First-principles data

Compound & Symmetry & System & Method & Result \\
\hline
rhombohedral C4F6 & R-3m & +3% equibiaxial strain in (0001), other strain components zero & PBEsol+D3(BJ) & lowest zone-centre optic mode frequency (negative when imaginary) -59.76 1/cm \\
cubic CrFeCoPb & F-43m & using the CrFeCoGe cell parameters & PET-OMat-S (machine-learned potential) & lowest zone-centre optic mode frequency (negative when imaginary) 252.6 1/cm \\
trigonal In2GaAs3 & P3m1 & using the In2GaP3 cell parameters & MACE-MPA-0 (machine-learned potential) & lowest zone-centre optic mode frequency (negative when imaginary) 24.25 1/cm \\
chalcopyrite AgTlSe2 & - & (100) in-plane biaxial strain of -2.25% & PET-OMAD-S (machine-learned potential) & lowest zone-centre optic mode frequency (negative when imaginary) 25.16 1/cm \\
monoclinic GaB3As2PSb & Cm & - & DFT (PBEsol) & lowest zone-centre optic mode frequency (negative when imaginary) 110.4 1/cm \\
WMoS3Se & - & sheet, -2% uniaxial strain in its plane, at right angles to a shortest lattice vector & HSE06 hybrid DFT & lowest zone-centre optic mode frequency (negative when imaginary) 133.9 1/cm \\
rhombohedral ordered SnS0.4Se0.4Te0.2 & R3m & using the Ge5S2Se2Te cell parameters & r2SCAN meta-GGA & lowest zone-centre optic mode frequency (negative when imaginary) 46.56 1/cm \\
cubic ordered Y3Sn0.5Ge0.5C & Fm-3m & - & r2SCAN meta-GGA & lowest zone-centre optic mode frequency (negative when imaginary) 45.42 1/cm \\
cubic Hf2RuCu & Fm-3m & ε_[110] = +1.6%, uniaxial & DFT (PBEsol) & lowest zone-centre optic mode frequency (negative when imaginary) 109.0 1/cm \\
cubic CuAlSn & F-43m & - & HSE06 hybrid DFT & lowest zone-centre optic mode frequency (negative when imaginary) 174.5 1/cm \\
monoclinic InGaS2Se & Cm & (001) in-plane biaxial strain of +0.75% & r2SCAN meta-GGA & lowest zone-centre optic mode frequency (negative when imaginary) 37.89 1/cm \\
orthorhombic Ag2SiSeTe2 & Cmc2_1 & - & PET-MAD-S 1.6 (machine-learned potential) & lowest zone-centre optic mode frequency (negative when imaginary) 14.94 1/cm \\
rhombohedral CaHgSe2 & R-3m & - & DFT (PBEsol) & lowest zone-centre optic mode frequency (negative when imaginary) 62.68 1/cm \\
tetragonal AgAlSiSe4 & I-4 & - & DFT (PBEsol) & lowest zone-centre optic mode frequency (negative when imaginary) 48.30 1/cm; average high-frequency dielectric constant 6.993; directionally averaged long-wavelength refractive index 2.644; optical anisotropy Δn (n_e − n_o) 0.006 \\
orthorhombic Al6As5Sb & Pmm2 & - & DFT (PBEsol) & lowest zone-centre optic mode frequency (negative when imaginary) 55.64 1/cm \\
ZrTaSi & P-62m & - & HSE06 hybrid DFT & lowest zone-centre optic mode frequency (negative when imaginary) -166.8 1/cm \\
monoclinic Zn3Sn2SiP6 & C2 & using the Zn3SiGe2P6 cell parameters & PET-OMat-S (machine-learned potential) & lowest zone-centre optic mode frequency (negative when imaginary) 73.07 1/cm \\
SrPdH6 & R-3m & -0.75% uniaxial strain along [0001] & r2SCAN meta-GGA & lowest zone-centre optic mode frequency (negative when imaginary) 89.19 1/cm; average high-frequency dielectric constant 4.851; directionally averaged long-wavelength refractive index 2.202; optical anisotropy Δn (n_e − n_o) 0.054 \\
rhombohedral ordered Mg0.2Cd0.4Zn0.4O & R3m & - & HSE06 hybrid DFT & lowest zone-centre optic mode frequency (negative when imaginary) 37.72 1/cm \\
Sn6SeTe5 & C2/m & - & DFT (PBEsol) & lowest zone-centre optic mode frequency (negative when imaginary) 12.84 1/cm \\
tetragonal Y2NBi & P4/nmm & (110) in-plane biaxial strain of +1% & HSE06 hybrid DFT & lowest zone-centre optic mode frequency (negative when imaginary) 49.23 1/cm \\
trigonal ZnS & P3m1 & (10-10) in-plane biaxial strain of +1% & HSE06 hybrid DFT & lowest zone-centre optic mode frequency (negative when imaginary) 27.54 1/cm \\
CsCl-type TiRu & - & uniaxially strained by -4.5% along [111], zero transverse strain & r2SCAN meta-GGA & lowest zone-centre optic mode frequency (negative when imaginary) 242.5 1/cm \\
triclinic ordered CuIn0.5Al0.5S0.5Se1.5 & P1 & - & DFT (PBEsol) & lowest zone-centre optic mode frequency (negative when imaginary) 59.73 1/cm \\